Formula; Space group; Method; Result
TaNbW2Si8; P-1, No. 2; PET-MAD-S 1.6 (machine-learned potential); "unit cell volume 166.3 Å³; number of formula units Z 1"
IrSi2; Fm-3m; DFT (r2SCAN); "cell volume V 183.2 Å³; number of formula units Z 4; volume per atom 15.27 Å³"
YPtAl; P-62m, No. 189; hybrid DFT (HSE06); unit cell volume (Z = 3) 176.6 Å³
Pd4SiGe3; Pm, No. 6; WC; "unit cell volume 126.6 Å³; number of formula units Z 1; volume per atom 15.82 Å³"
In6AsP2Sb3; C2/m, No. 12; PET-OMAD-S (machine-learned potential); "unit cell volume 580.6 Å³; number of formula units Z 2; volume per atom 24.19 Å³"
O3-NaScO2; R-3m; DFT (r2SCAN); "volume of the conventional unit cell (hexagonal axes) 139.1 Å³; number of formula units Z 3"
CuGaSe2; P63/mmc; DFT (PBEsol); volume of the conventional unit cell (Z = 2) 180.0 Å³
Sn6Ge2Te3Se5; I4/mmm, No. 139; DFT (r2SCAN); "unit cell volume 890.2 Å³; number of atoms in the cell 32"
Ag2In2TeS3; C2, No. 5; DFT (r2SCAN); unit cell volume (16 atoms) 426.7 Å³
BaMg2P2; P-3m1, No. 164; DFT (r2SCAN); "unit cell volume 125.6 Å³; number of atoms in the cell 5"
α-titanium; P63/mmc, No. 194; DFT-LDA; "unit cell volume 32.36 Å³; number of atoms in the cell 2"
magnesium plumbide; Fm-3m, No. 225; DFT (PBE); "unit-cell volume 331.7 Å³; number of atoms in the cell 12"
Sc2Te3; R-3m; PBE+D3(BJ); unit cell volume (hexagonal axes, Z = 3) 426.6 Å³
TaMoCo4ZnGa; P4/mmm; DFT (r2SCAN); volume of the unit cell (8 atoms) 101.0 Å³
Co3IrAlGa3; Pmmm, No. 47; DFT (PBEsol); cell volume (8 atoms) 96.60 Å³
Ba3SrO4; Pm-3m, No. 221; hybrid DFT (HSE06); "cell volume V (8 atoms) 162.0 Å³; volume per atom 20.25 Å³"